Mobile electrons in rhombohedral Bi₂TeSe₂ in R3m was studied in HSE06 + spin-orbit coupling, where its Seebeck coefficient (1e+19 cm⁻³ doping, 900 K) equals -81 μV K⁻¹ and its Seebeck coefficient (1e+20 cm⁻³ doping, 900 K) equals -112 μV K⁻¹.
Mobile electrons in rhombohedral InScF₆ in R3̄ was studied in r2SCAN + spin-orbit coupling, where its Seebeck coefficient (1e+18 cm⁻³ doping, 900 K) equals -630 μV K⁻¹, its Seebeck coefficient (1e+19 cm⁻³ doping, 900 K) equals -433 μV K⁻¹, its Seebeck coefficient (1e+20 cm⁻³ doping, 900 K) equals -249 μV K⁻¹ and its Seebeck coefficient (1e+21 cm⁻³ doping, 900 K) equals -129 μV K⁻¹.
Holes in Lu2O2S in P-3m1 was studied in HSE06 + spin-orbit coupling, where its Seebeck coefficient (1e+18 cm⁻³ doping, 900 K) equals 713 μV K⁻¹, its Seebeck coefficient (1e+19 cm⁻³ doping, 900 K) equals 515 μV K⁻¹, its Seebeck coefficient (1e+20 cm⁻³ doping, 900 K) equals 319 μV K⁻¹ and its Seebeck coefficient (1e+21 cm⁻³ doping, 900 K) equals 137 μV K⁻¹.
Hole carriers in cubic ZrRu₂Si in Fm3̄m was studied in r2SCAN + spin-orbit coupling (remark: The undoped crystal's own electrons and holes change the coefficient by 10 μV/K or more up to 10¹⁹ per cm³ at 600 K and up to 10¹⁹ at 900 K, and the second set's often at heavier doping and lower temperature too. Those values hang on the gap, and on giving electrons and holes the same relaxation time. HSE06 gives these bands a gap of 0.89 eV), where its Seebeck coefficient (1e+18 cm⁻³ doping, 900 K) equals 128 μV K⁻¹, its Seebeck coefficient (1e+19 cm⁻³ doping, 900 K) equals 168 μV K⁻¹ and its Seebeck coefficient (1e+20 cm⁻³ doping, 900 K) equals 152 μV K⁻¹.
Within r2SCAN + spin-orbit coupling, mobile electrons in tetragonal AgGaTe₂ (silver gallium telluride) in I4̄2d (remark: The undoped crystal's own electrons and holes change the coefficient by 10 μV/K or more up to 10¹⁸ per cm³ at 900 K, and the second set's often at heavier doping and lower temperature too. Those values hang on the gap, and on giving electrons and holes the same relaxation time. r2SCAN usually makes a gap too narrow. HSE06 gives these bands a gap of 1.05 eV) is found to have a Seebeck coefficient (1e+18 cm⁻³ doping, 900 K) of -322 μV K⁻¹, a Seebeck coefficient (1e+19 cm⁻³ doping, 900 K) of -179 μV K⁻¹ and a Seebeck coefficient (1e+20 cm⁻³ doping, 900 K) of -122 μV K⁻¹.
Mobile electrons in monoclinic La₄N₂Te₂Se in C2/m was studied in r2SCAN + spin-orbit coupling (remark: The undoped crystal's own electrons and holes change the coefficient by 10 μV/K or more up to 10¹⁸ per cm³ at 900 K, and the second set's often at heavier doping and lower temperature too. Those values hang on the gap, and on giving electrons and holes the same relaxation time. r2SCAN usually makes a gap too narrow. HSE06 gives these bands a gap of 1.21 eV), where its Seebeck coefficient (1e+18 cm⁻³ doping, 900 K) equals -351 μV K⁻¹, its Seebeck coefficient (1e+19 cm⁻³ doping, 900 K) equals -472 μV K⁻¹, its Seebeck coefficient (1e+20 cm⁻³ doping, 900 K) equals -281 μV K⁻¹ and its Seebeck coefficient (1e+21 cm⁻³ doping, 900 K) equals -85 μV K⁻¹.
Within r2SCAN + spin-orbit coupling, holes in AgNO3 in R3m is found to have a Seebeck coefficient (1e+18 cm⁻³ doping, 900 K) of 861 μV K⁻¹, a Seebeck coefficient (1e+19 cm⁻³ doping, 900 K) of 662 μV K⁻¹, a Seebeck coefficient (1e+20 cm⁻³ doping, 900 K) of 464 μV K⁻¹ and a Seebeck coefficient (1e+21 cm⁻³ doping, 900 K) of 267 μV K⁻¹.
Hole carriers in triclinic TiZrCa₂Si₂O₁₀ in P1̄ was studied in r2SCAN + spin-orbit coupling, where its Seebeck coefficient (1e+18 cm⁻³ doping, 900 K) equals 847 μV K⁻¹, its Seebeck coefficient (1e+19 cm⁻³ doping, 900 K) equals 649 μV K⁻¹, its Seebeck coefficient (1e+20 cm⁻³ doping, 900 K) equals 451 μV K⁻¹ and its Seebeck coefficient (1e+21 cm⁻³ doping, 900 K) equals 256 μV K⁻¹.